DFT-HSE06 predicts that Co₄MnSe₈ (space group F4̄3m) has a calculated Eg (one spin channel) of 2.07 eV.

DFT-HSE06 predicts that CsMnHfS₃ (space group Cmcm) has a calculated Eg (one spin channel) of 2.10 eV.

DFT-HSE06 predicts that K₂HgZn₃F₁₂ (space group C2/m) has a calculated Eg (one spin channel) of 5.62 eV.

DFT-HSE06 gives AgNi₂IrO₆ (space group R3) a calculated Eg (one spin channel) of 0.72 eV.